Compound, Symmetry, Case, Functional, Cubic anharmonic force as a percentage of the harmonic force at classical thermal displacements, Percent 4-phonon contribution to τ⁻¹ of heat-carrying phonons, Coherence contribution to lattice thermal conductivity in percent
InAsS3, #62, at a temperature of 300 K, r²SCAN+rVV10, 17, 7, 15
Ca4RhO6, #167, at a temperature of 300 K, r2SCAN, 14, 9, 12
V4Al23, P63/mmc, at 600 K, r2SCAN, 22, 8, 32
ZrGeTe4, #36, at a temperature of 600 K, r²SCAN+rVV10, 26, 10, 4